First-principles data

## ordered Ta0.5Nb2.5Si [P-4m2]
AM05 results
unit cell volume: 129.0 Å³
number of atoms in the cell: 8

## AlInSb2 [R3m]
PET-MAD-S 1.6 (machine-learned potential) results
unit cell volume (hexagonal axes): 385.7 Å³
number of formula units Z: 3
volume per atom: 32.14 Å³

## Y2InGaO6 [P-6m2]
GGA-PBE results
unit cell volume: 136.5 Å³
number of formula units Z: 1

## MgLiNaTe2 [P3m1]
PBEsol+D3(BJ) results
unit cell volume (Z = 1): 129.1 Å³

## Ni3PtAl4 [Im-3m]
PET-OMAD-S (machine-learned potential) results
unit cell volume: 200.3 Å³
number of atoms in the cell: 16

## Al3Y3AgCuZn [P-6]
GGA-PBEsol results
unit cell volume: 176.5 Å³
number of atoms in the cell: 9

## SiGeO4 [P6_3mc]
SevenNet-0+D3(BJ) (machine-learned potential) results
unit cell volume: 228.1 Å³
number of formula units Z: 2

## YZnGe [P63/mmc]
r²SCAN results
unit cell volume (Z = 4): 241.6 Å³

## BiAgO3 [R-3]
PET-OMAD-S (machine-learned potential) results
unit cell volume (hexagonal axes, Z = 6): 433.5 Å³

## CdNa2O2 [Cc]
r²SCAN results
unit cell volume: 283.6 Å³
number of atoms in the cell: 20

## Ta2FeMnO8 [Cm]
GGA-PBE results
unit cell volume: 311.1 Å³
number of atoms in the cell: 24
volume per atom: 12.96 Å³

## CoLiN [Pnma]
r²SCAN results
unit cell volume (Z = 4): 120.8 Å³

## antifluorite Na2Se [Fm-3m]
PW91 results
unit cell volume (Z = 4): 323.5 Å³
volume per atom: 26.96 Å³

## VNb3C3Si [P3m1]
PET-OMAD-S (machine-learned potential) results
unit cell volume: 187.8 Å³
number of formula units Z: 2

## Zr3HfP4 [P3m1]
r²SCAN results
unit cell volume: 148.2 Å³
number of formula units Z: 1
volume per atom: 18.53 Å³

## B2S2O9 [C2]
r2SCAN+rVV10 results
unit cell volume (26 atoms): 271.7 Å³

## ZrRh2Bi [I4/mmm]
GGA-PBEsol results
unit cell volume: 139.9 Å³
number of atoms in the cell: 8
volume per atom: 17.49 Å³

## Ru2NbHf3 [P4/mmm]
r²SCAN results
unit cell volume (Z = 1): 107.3 Å³

## CuPt4 [Fmmm]
HSE06 results
unit cell volume: 290.5 Å³
number of atoms in the cell: 20
volume per atom: 14.53 Å³

## In15Cd8AgBr32 [Cm]
HSEsol results
unit cell volume: 3576 Å³
number of atoms in the cell: 112
volume per atom: 31.93 Å³

## ordered InSb0.75As0.25 [I-42m]
HSEsol results
unit cell volume (16 atoms): 516.2 Å³

## MgCaSe2 [C2/m]
GGA-PBEsol results
unit cell volume (16 atoms): 439.7 Å³

## GaAlNa2Te4 [I-42m]
r2SCAN+D3(BJ)-ATM results
unit cell volume: 455.6 Å³
number of formula units Z: 2

## EuKSiS4 [P2_1]
LAK results
unit cell volume (Z = 2): 363.3 Å³
volume per atom: 25.95 Å³

## WTeSe [P63mc]
r2SCAN+rVV10 results
unit cell volume: 137.9 Å³
number of atoms in the cell: 6

## Zr8CN2 [C2/m]
PET-OMAD-S (machine-learned potential) results
unit cell volume: 382.1 Å³
number of atoms in the cell: 22

## BaBi2O6 [P-31m]
r2SCAN+rVV10 results
unit cell volume (Z = 1): 154.9 Å³

## Al2PSb [Pmc21]
TM results
unit cell volume: 193.8 Å³
number of formula units Z: 2
volume per atom: 24.23 Å³

## Rh3W [P6_3/mmc]
GGA-PBE results
unit cell volume: 114.8 Å³
number of formula units Z: 2

## Tc2BiLiO6 [R-3]
r²SCAN results
unit cell volume (hexagonal axes): 694.8 Å³
number of formula units Z: 6

## zinc-blende ZnO
SevenNet-l3i5 (machine-learned potential) results
unit cell volume: 99.10 Å³
number of atoms in the cell: 8

## WSiO4 [I4_1md]
MACE-MPA-0 (machine-learned potential) results
unit cell volume (24 atoms): 244.0 Å³
volume per atom: 10.17 Å³